{"compound": "TiWSi2", "space_group": "Imm2", "method": "HISS", "cell volume (Z = 2) [Å³]": 114.6, "volume per atom [Å³]": 14.32}
{"compound": "Ni2CoFeMn2", "space_group": "P3m1", "method": "PET-OMat-S (machine-learned potential)", "unit-cell volume [Å³]": 70.31, "number of formula units Z": 1}
{"compound": "InHg7S6Cl5", "space_group": "P-1", "method": "r²SCAN0", "cell volume [Å³]": 989.5, "number of atoms in the cell": 38, "volume per atom [Å³]": 26.04}
{"compound": "Ir2Ba3O9", "space_group": "P63/mmc", "method": "DFT-r2SCAN", "cell volume [Å³]": 408.5, "number of formula units Z": 2}